Calculated properties

When Cu1 In1 Pd2 [#123] ((110) biaxial strain, ε = +1%) is calculated with DFT-PBEsol, the volume is 15.1 Å³/atom.

We ran r²SCAN with spin–orbit coupling on As1 Ba4 Bi1 Br2 [#10] and found that its valence-band spin splitting Δ_v is 0.00 meV, its VB spin-splitting coefficient α is 0.00 eV Å, its spin-orbit-induced spin splitting in the conduction band is 0.00 meV and its spin-splitting coefficient α_CB is 0.00 eV Å.

We ran r²SCAN+U+rVV10 shifted to the HSE06 gap on ordered TiBr1.5Cl1.5 [#6] and found that its calculated absorption onset energy minus bandgap is 0.05 eV, its photon energy at which the direct absorption coefficient reaches 10 μm⁻¹ is 3.84 eV, its direct absorption coefficient at 589 nm is 0.00 per μm and its theoretical maximum power conversion efficiency of a 0.5 μm thick solar cell from direct absorption is 6.7 %.

When Ba2 C3 Cd1 N6 [#12] is calculated with BLYP, the m_h* (harmonic average over directions) is 1.269 m_e.

When the (001) surface of scheelite-type SrMoO4 [I41/a] is calculated with HSE06, as a correction to r²SCAN+rVV10, the surface HSE06 ionization potential is 8.24 eV and the depth of the HSE06 conduction band minimum below the vacuum level is 3.09 eV.

We ran HSE06 with spin–orbit coupling on holes in Ag2CdSiSe3S [Cm] and found that its maximum power factor divided by relaxation time at 300 K is 9.7 ×10¹⁰ W/(m K² s), its maximum power factor divided by relaxation time at 600 K is 28 ×10¹⁰ W/(m K² s) and its maximum power factor divided by relaxation time at 900 K is 43 ×10¹⁰ W/(m K² s).

We ran r²SCAN with HSE06 band edges on the P_{S} defect in La3 N1 O1 S2 [#12] (site multiplicity 4, Wyckoff letter i, coordinates 0.37, 0, 0.52) (remark: further charges may be stable) and found that its unpaired-spin count for q = +2 is 1, its unpaired-spin count for q = +1 is 0.00 and its unpaired-spin count for q = -1 is 0.00.

When C24H22O4 [#2] is calculated with r²SCAN+rVV10 shifted to the HSE06 gap, the 589 nm refractive index along an indicatrix axis inclined at 25° to a is 1.64, the n (λ = 589 nm, E at 39° to c) is 1.82 and the refractive index at 589 nm nearly normal to the ac plane is 2.13.

We ran HSE06+D3 on Bi2 Mg1 Te4 [#166] and found that its volume is 32.1 Å³/atom.

We ran r²SCAN+rVV10 on Ta7S12 [P-31m] and found that its energy cost of exfoliation per unit area (ΔE_exf) is 27.07 meV Å⁻².

We ran r²SCAN with HSE06 band edges on the Cl_{O} defect in B1 O8 P1 Pb4 [#14] (Wyckoff position 4e (0.21, 0.72, 0.16), at the chemical potential limit most favorable to the defect) (remark: further charges may be stable) and found that its formation energy (E_F = E_g/2) is 1.21 eV.

We ran GW (G0W0@r²SCAN) on In1 O6 Sc1 Zn3 [#160] (at 4 GPa) and found that its calculated band gap is 3.18 eV.

We ran DFT-HSE06 on the Ta_{W}-Va_{W} associate in 2H-WS2 (remark: Ta_W–v_W(-3) may not be converged) and found that its binding energy (energy cost of separating the pair) for (Ta_{W}-Va_{W})^{-3} formed from Ta_{W}^{-1} + Va_{W}^{-2} is -0.62 eV.

We ran r²SCAN+rVV10 on pentahydrite (MgSO4·5H2O) and found that its principal EFG component V_zz at the S site is 0.77 ×10²¹ V/m², its S quadrupolar asymmetry parameter η_Q is 0.79, its S NQCC (absolute value) is 1.30 MHz and its position of the highest-frequency peak in the sulfur NQR spectrum is 0.713 MHz.

We ran DFT-r2SCAN on a neutral Ba vacancy in Ba2AlSn2 [C2/m] (site 4i at 0.09 0 0.41, Ba-rich) and found that its formation energy without structural relaxation is 2.74 eV.

When Bi1 In2 O8 W1 [#65] is calculated with DFT-r2SCAN, the real part of the dielectric function at 633 nm is 4.6 and the imaginary part of the dielectric constant at a wavelength of 633 nm is 1.4.

When holes in the valence band of O6 Sn2 Zr1 [#162] is calculated with HSE06 with spin–orbit coupling, the Seebeck coefficient α for a doping density of 1e+18/cm³ at 300 K is 722 μV/K, the Seebeck coefficient α for a doping density of 1e+19/cm³ at 300 K is 524 μV/K, the Seebeck coefficient α for a doping density of 1e+20/cm³ at 300 K is 328 μV/K and the Seebeck coefficient α for a doping density of 1e+21/cm³ at 300 K is 156 μV/K.

Experimentally, Na2S (cubic, Fm-3m) has a formation enthalpy of -372 kJ/mol (298 K). We ran DFT-r2SCAN on anticotunnite Na2S and found that its enthalpy of formation is -1.25 eV per atom.

We ran DFT-r2SCAN on L12 Mn3Ge [#221] and found that its principal EFG component V_zz at the Mn site is -5.78 ×10²¹ V/m², its Mn quadrupolar asymmetry parameter η_Q is 0.10, its Mn NQCC (absolute value) is 46.1 MHz, its position of the highest-frequency peak in the manganese NQR spectrum is 13.8 MHz, its principal EFG component V_zz at the Ge site is 0.66 ×10²¹ V/m² and its Ge quadrupolar asymmetry parameter η_Q is 0.00.

When the O 1s core level of O1 Si1 Sr3 [#62] is calculated with DFT-HSE06, the binding energy with respect to the top of the valence band is 529.01 eV.

When Fe1 Ge2 O6 Zn1 [#14] is calculated with r²SCAN+U, the average electron effective mass is 0.34 m_e.

When Li2 Np1 Sb1 Te4 [#10] is calculated with r²SCAN+rVV10, the shortest Li–Te distance is 3.00 Å, the shortest Sb–Te distance is 3.09 Å and the shortest Np–Te distance is 3.14 Å.

When a (001)-oriented film of Au2 Ni4 Si7 (~8 Å thick) is calculated with DFT-HSE06, the calculated band gap is 0.00 eV.

When K1 S1 Tl1 [#11] is calculated with mBEEF, the enthalpy of formation is -0.86 eV per atom.